{"compound": "SnBi6Sb2Se", "space_group": "R3m", "method": "r²SCAN+rVV10", "bandwidth of hyperbolic dispersion [eV]": 0.00, "metric chroma (C*)": 3, "lightness index L*": 88, "a* (CIE 1976 L*a*b*)": 0.00, "b* (yellowness/blueness)": -3, "solar absorptance of a flat surface [%]": 32}